orthorhombic GaErO₃ (Cmcm) | DFT (r2SCAN) | E_form: -2.97 eV per atom